When Sr2PuHfO6 (space group C2/m) is calculated with r²SCAN shifted to the HSE06 gap, the absorption threshold for vertical transitions at α = 1 μm⁻¹ is 3.52 eV, the calculated optical absorption onset relative to E_g is 0.03 eV, the absorption threshold for vertical transitions at α = 10 μm⁻¹ is 5.99 eV, the optical absorption coefficient for vertical transitions at a wavelength of 589 nm is 0.00 per μm and the theoretical maximum power conversion efficiency of a 0.5 μm thick solar cell from direct absorption is 1.1 %.
We ran r²SCAN+rVV10 shifted to the HSE06 gap on F9KO2Tc2 (space group P2/c, no. 13) and found that its absorption threshold for vertical transitions at α = 1 μm⁻¹ is 3.19 eV, its calculated optical absorption onset relative to E_g is 0.12 eV, its absorption threshold for vertical transitions at α = 10 μm⁻¹ is 5.85 eV, its optical absorption coefficient for vertical transitions at a wavelength of 589 nm is 0.00 per μm and its theoretical maximum power conversion efficiency of a 0.5 μm thick solar cell from direct absorption is 2.1 %.
We ran r²SCAN shifted to the HSE06 gap on lithium strontium lanthanum oxide (Li3Sr3La5O12) (space group Pm, no. 6) and found that its absorption threshold for vertical transitions at α = 1 μm⁻¹ is 5.00 eV, its calculated optical absorption onset relative to E_g is 0.71 eV, its absorption threshold for vertical transitions at α = 10 μm⁻¹ is 5.59 eV, its optical absorption coefficient for vertical transitions at a wavelength of 589 nm is 0.00 per μm and its theoretical maximum power conversion efficiency of a 0.5 μm thick solar cell from direct absorption is 0.0 %.
We ran r²SCAN+rVV10 shifted to the HSE06 gap on BrHHfS (space group R3m, no. 160) and found that its absorption threshold for vertical transitions at α = 1 μm⁻¹ is 3.32 eV, its calculated optical absorption onset relative to E_g is 0.24 eV, its absorption threshold for vertical transitions at α = 10 μm⁻¹ is 3.37 eV, its optical absorption coefficient for vertical transitions at a wavelength of 589 nm is 0.00 per μm and its theoretical maximum power conversion efficiency of a 0.5 μm thick solar cell from direct absorption is 2.0 %.